Simulation summary

When Si2Se [Cmcm] is calculated with optB86b-vdW, the volume per atom is 23 Å^3/atom.